{"formula": "(NH4)2SrFe(CN)6·2H2O", "sg": "C2/c", "xc": "r2SCAN+rVV10 shifted to the HSE06 gap", "long-wavelength index of refraction": 1.69, "optical dielectric constant": 2.84, "index of refraction at 589 nm": 1.71, "long-wavelength Δn": 0.030, "Δn at 589 nm": 0.033, "Abbe no.": 39}
{"formula": "CoNiTi2", "sg": "P4/mmm, tetragonal", "xc": "r2SCAN", "absorption cross section per particle volume (C_abs/V) for a small sphere immersed in water, 400 to 700 nm [μm²/μm³]": 10, "absorption cross section per particle volume (C_abs/V) for a small sphere immersed in water, 700 to 1350 nm [μm²/μm³]": 7.0}